First-principles data

formula; functional; remark; result
glassy hafnium lanthanum zirconium oxynitride (La/(Hf+La+Zr) = 0.31, Zr/(Hf+La+Zr) = 0.3, N/(N+O) = 0.38); r2SCAN with HSE06's shift; a learned potential made the glass; "calculated Tauc gap 3.305 eV; refractive index at 633 nm 2.383"
glassy Ti0.67La0.33O1.83; r2SCAN with HSE06's shift; a learned potential made the glass; "calculated Tauc gap 4.293 eV; refractive index at 633 nm 2.261"
glassy Al0.69Ba0.31O1.34; r2SCAN with HSE06's shift; a learned potential made the glass; "calculated Tauc gap 5.533 eV; refractive index at 633 nm 1.697"
glassy Ge0.38Sb0.13Te0.3S0.19; r2SCAN with HSE06's shift; "a learned potential made the glass; this method failed a lab check: Tauc gap, between like materials"; calculated Tauc gap 0.583 eV
amorphous Hf83Sr17 oxynitride with 43% N; r2SCAN with HSE06's shift; a learned potential made the glass; "calculated Tauc gap 3.404 eV; refractive index at 633 nm 2.312"
amorphous Sn79W13Ga8 oxide; r2SCAN with HSE06's shift; a learned potential made the glass; "calculated Tauc gap 3.060 eV; refractive index at 633 nm 2.034"
amorphous La56Al44 oxide; r2SCAN with HSE06's shift; a learned potential made the glass; "calculated Tauc gap 5.493 eV; refractive index at 633 nm 1.908"
glassy Hf0.37La0.37Ti0.26O1.81; r2SCAN with HSE06's shift; a learned potential made the glass; "calculated Tauc gap 4.576 eV; refractive index at 633 nm 2.115"
glassy Ge0.42Te0.3S0.28; r2SCAN with HSE06's shift; "a learned potential made the glass; this method failed a lab check: Tauc gap, between like materials"; calculated Tauc gap 0.647 eV
glassy Al0.66Si0.34O1.67; r2SCAN with HSE06's shift; a learned potential made the glass; "calculated Tauc gap 5.930 eV; refractive index at 633 nm 1.620"
glassy Sn0.5In0.3Ge0.2O1.85; r2SCAN with HSE06's shift; a learned potential made the glass; "calculated Tauc gap 2.409 eV; refractive index at 633 nm 2.038"
glassy Ti0.59La0.41O1.79; r2SCAN with HSE06's shift; a learned potential made the glass; "calculated Tauc gap 4.460 eV; refractive index at 633 nm 2.191"
amorphous Hf60La21Si10Zr9 oxide; r2SCAN with HSE06's shift; a learned potential made the glass; "calculated Tauc gap 5.548 eV; refractive index at 633 nm 2.011"
amorphous Al85Nb15 oxide; r2SCAN with HSE06's shift; a learned potential made the glass; "calculated Tauc gap 4.559 eV; refractive index at 633 nm 1.811"
glassy Si0.53B0.23Ge0.15Zr0.09O1.89; r2SCAN with HSE06's shift; a learned potential made the glass; "calculated Tauc gap 6.116 eV; refractive index at 633 nm 1.551"